Al1 B1 Ba1 F2 O3 in P-62c, No. 190, Be_{B}
functional: r2SCAN with HSE06 band edges
remark: further charges may be stable
(0/-) thermodynamic transition level above the valence band edge: 1.60 eV
(0/-) thermodynamic transition level below the conduction band edge: 6.70 eV

Ca1 F2 in Fm-3m, No. 225, nearest-neighbor O_{F}–Na_{Ca} pair
functional: PBE0
(-/2-) thermodynamic transition level above the valence band edge: 5.67 eV

hexagonal GaN, nearest-neighbor C_{N}–C_{N} pair
functional: r²SCAN
remark: C_N–C_N(+4) may not be converged; the host may rearrange around C_N–C_N(+4)
(4+/2+) thermodynamic transition level above the valence band edge: -0.29 eV

Al7 B1 N8 in Cm, No. 8, As_{Al}, Wyckoff position 4b at (0.34, 0.24, 0.17)
functional: HSE
(2+/0) thermodynamic transition level above the valence band edge: 3.09 eV
(2+/0) thermodynamic transition level below the conduction band edge: 1.97 eV
(0/2-) thermodynamic transition level above the valence band edge: 4.24 eV
(0/2-) thermodynamic transition level below the conduction band edge: 0.82 eV

O6 Sn1 Sr1 Te1 in P312, No. 149, V_{Te}
functional: DD-RSH-CAM
(-/2-) thermodynamic transition level above the valence band edge: 4.51 eV
(-/2-) thermodynamic transition level below the conduction band edge: 2.13 eV
(2-/3-) thermodynamic transition level above the valence band edge: 5.16 eV
(2-/3-) thermodynamic transition level below the conduction band edge: 1.48 eV
(3-/6-) thermodynamic transition level above the valence band edge: 6.43 eV
(3-/6-) thermodynamic transition level below the conduction band edge: 0.21 eV

LiAsF6 in R-3, S on F's site
functional: r2SCAN with HSE06 band edges
remark: further charges may be stable
(0/-) thermodynamic transition level above the valence band edge: 6.07 eV
(0/-) thermodynamic transition level below the conduction band edge: 2.31 eV

BiCuO2 in P21/m, F on O's site, site 2e at 0.12 0.25 0.7
functional: HSE
(+/-) thermodynamic transition level above the valence band edge: 1.64 eV
(+/-) thermodynamic transition level below the conduction band edge: 0.19 eV

alpha-SnS, F_{S}
functional: DD-RSH-CAM
remark: further charges may be stable
(+/0) thermodynamic transition level above the valence band edge: 1.08 eV
(+/0) thermodynamic transition level below the conduction band edge: 0.00 eV

wolframite-type MgMoO4, H_{i}
functional: r2SCAN with HSE06 band edges
remark: further charges may be stable
(+/0) thermodynamic transition level above the valence band edge: 3.06 eV
(+/0) thermodynamic transition level below the conduction band edge: 0.89 eV

stibioclaudetite (SbAsO3) in P21/c, interstitial H
functional: r2SCAN+rVV10 with HSE06 band edges
(+/-) thermodynamic transition level above the valence band edge: 3.06 eV
(+/-) thermodynamic transition level below the conduction band edge: 1.44 eV

Ba1 S4 Sn1 Zn1 in Fdd2, No. 43, N_{S}, Wyckoff position 16b at (0.03, 0.38, 0.63)
functional: HSE
(2+/0) thermodynamic transition level above the valence band edge: 0.73 eV
(2+/0) thermodynamic transition level below the conduction band edge: 2.69 eV
(0/-) thermodynamic transition level above the valence band edge: 1.19 eV
(0/-) thermodynamic transition level below the conduction band edge: 2.22 eV

N2 W1 Zn1 in P63/mmc, No. 194, V_{N}
functional: r2SCAN with HSE06 band edges
(+/0) thermodynamic transition level above the valence band edge: 0.31 eV
(+/0) thermodynamic transition level below the conduction band edge: 0.65 eV
(0/-) thermodynamic transition level above the valence band edge: 0.47 eV
(0/-) thermodynamic transition level below the conduction band edge: 0.49 eV
(-/2-) thermodynamic transition level above the valence band edge: 0.86 eV
(-/2-) thermodynamic transition level below the conduction band edge: 0.09 eV

Cd3 Mg2 S4 Te1 in I-4m2, No. 119, Fe_{Mg}
functional: r2SCAN+rVV10 with HSE06 band edges
(+/0) thermodynamic transition level above the valence band edge: 0.29 eV
(+/0) thermodynamic transition level below the conduction band edge: 1.48 eV

BaLaAuTeSe2 in Cmcm, Y on Ba's site
functional: HSE
(+/-) thermodynamic transition level above the valence band edge: 1.38 eV
(+/-) thermodynamic transition level below the conduction band edge: 0.38 eV

monoclinic ZrO2, nearest-neighbor V_{O}–Nb_{Zr} pair
functional: r²SCAN
(3+/2+) thermodynamic transition level above the valence band edge: 2.41 eV
(2+/+) thermodynamic transition level above the valence band edge: 2.89 eV
(+/0) thermodynamic transition level above the valence band edge: 3.26 eV
(0/-) thermodynamic transition level above the valence band edge: 3.83 eV
(-/2-) thermodynamic transition level above the valence band edge: 4.28 eV
(2-/3-) thermodynamic transition level above the valence band edge: 4.41 eV

In1 O4 Sb1 in P21/c, No. 14, W_{Sb}
functional: r2SCAN with HSE06 band edges
remark: further charges may be stable
(+/0) thermodynamic transition level above the valence band edge: 2.71 eV
(+/0) thermodynamic transition level below the conduction band edge: 0.02 eV

Nb2 Ni1 Ru1 Sn2 in I-42d, No. 122, B_{Sn}
functional: HSE
(+/-) thermodynamic transition level above the valence band edge: 0.12 eV
(+/-) thermodynamic transition level below the conduction band edge: 0.45 eV

Al1 In1 N2 in Pna21, No. 33, V_{N}, Wyckoff site 4a, x = 0.1, y = 0.15, z = 0.41
functional: HSE
remark: further charges may be stable
(3+/+) thermodynamic transition level above the valence band edge: 0.64 eV
(3+/+) thermodynamic transition level below the conduction band edge: 2.14 eV
(+/0) thermodynamic transition level above the valence band edge: 2.75 eV
(+/0) thermodynamic transition level below the conduction band edge: 0.03 eV

wurtzite-derived ZnSiN2, C_{N}, Wyckoff site 4a, x = 0.11, y = 0.15, z = 0.41
functional: r2SCAN with HSE06 band edges
(0/-) thermodynamic transition level above the valence band edge: 1.86 eV
(0/-) thermodynamic transition level below the conduction band edge: 2.99 eV

Ga2TeSe2 in I41md, Te vacancy
functional: HSE
remark: further charges may be stable
(2+/0) thermodynamic transition level above the valence band edge: 0.28 eV
(2+/0) thermodynamic transition level below the conduction band edge: 2.24 eV
(0/-) thermodynamic transition level above the valence band edge: 1.64 eV
(0/-) thermodynamic transition level below the conduction band edge: 0.89 eV
(-/2-) thermodynamic transition level above the valence band edge: 1.81 eV
(-/2-) thermodynamic transition level below the conduction band edge: 0.72 eV

low clinoenstatite MgSiO3, H_{i}
functional: r2SCAN with HSE06 band edges
(+/-) thermodynamic transition level above the valence band edge: 4.61 eV
(+/-) thermodynamic transition level below the conduction band edge: 2.12 eV

B2 O5 Pb2 in P1, No. 1, V_{Pb}, Wyckoff site 1a, x = 0.57, y = 0.95, z = 0.86
functional: r2SCAN with HSE06 band edges
remark: further charges may be stable
(-/2-) thermodynamic transition level above the valence band edge: 1.41 eV
(-/2-) thermodynamic transition level below the conduction band edge: 2.36 eV

Hf1 O4 Zr1 in Pc, No. 7, nearest-neighbor V_{O}–Al_{Hf} pair, ordered mixed crystal
functional: HSE
(-/3-) thermodynamic transition level above the valence band edge: 5.48 eV
(-/3-) thermodynamic transition level below the conduction band edge: 0.10 eV

podlesnoite (BaCa2(CO3)2F2), Nd_{Ca}
functional: HSE
remark: 4f levels left out
(+/-) thermodynamic transition level above the valence band edge: 4.77 eV
(+/-) thermodynamic transition level below the conduction band edge: 2.00 eV

Na4MgTeO6 in C2, F on O's site, site 4c at 0.24 0.35 0.71
functional: r2SCAN with HSE06 band edges
(+/0) thermodynamic transition level above the valence band edge: 3.32 eV
(+/0) thermodynamic transition level below the conduction band edge: 1.28 eV
(0/-) thermodynamic transition level above the valence band edge: 3.74 eV
(0/-) thermodynamic transition level below the conduction band edge: 0.86 eV

alpha-quartz SiO2, nearest-neighbor N_{O}–N_{O} pair
functional: r²SCAN
(-/2-) thermodynamic transition level above the valence band edge: 4.12 eV

anatase TiO2 in I41/amd, No. 141, nearest-neighbor H_{i}–Al_{Ti} pair
functional: HSE
(+/0) thermodynamic transition level above the valence band edge: 0.66 eV
(+/0) thermodynamic transition level below the conduction band edge: 2.99 eV

CaSc2TiO6 in R3, Ca vacancy
functional: DD-RSH-CAM
(4+/3+) thermodynamic transition level above the valence band edge: 1.58 eV
(4+/3+) thermodynamic transition level below the conduction band edge: 5.07 eV
(-/2-) thermodynamic transition level above the valence band edge: 2.29 eV
(-/2-) thermodynamic transition level below the conduction band edge: 4.36 eV

α-Al2O3, H_{O}
functional: r2SCAN with HSE06 band edges
remark: further charges may be stable
(+/0) thermodynamic transition level above the valence band edge: 7.04 eV
(+/0) thermodynamic transition level below the conduction band edge: 1.05 eV
(0/-) thermodynamic transition level above the valence band edge: 7.16 eV
(0/-) thermodynamic transition level below the conduction band edge: 0.93 eV

As3 Ga4 Sb1 in P-43m, No. 215, Sb_{Ga}
functional: r2SCAN+rVV10 with HSE06 band edges
remark: further charges may be stable
(2+/+) thermodynamic transition level above the valence band edge: 0.32 eV
(2+/+) thermodynamic transition level below the conduction band edge: 0.51 eV
(+/0) thermodynamic transition level above the valence band edge: 0.59 eV
(+/0) thermodynamic transition level below the conduction band edge: 0.23 eV

HgTe in P3221, Hg vacancy
functional: r2SCAN+rVV10 with HSE06 band edges
(0/2-) thermodynamic transition level above the valence band edge: 0.28 eV
(0/2-) thermodynamic transition level below the conduction band edge: 0.68 eV

As4 Si2 Sr3 in C2/c, No. 15, V_{As}, Wyckoff position 8f (0.24, 0.43, 0.25)
functional: DD-RSH-CAM
remark: further charges may be stable
(3+/+) thermodynamic transition level above the valence band edge: 0.12 eV
(3+/+) thermodynamic transition level below the conduction band edge: 1.47 eV
(+/0) thermodynamic transition level above the valence band edge: 1.56 eV
(+/0) thermodynamic transition level below the conduction band edge: 0.03 eV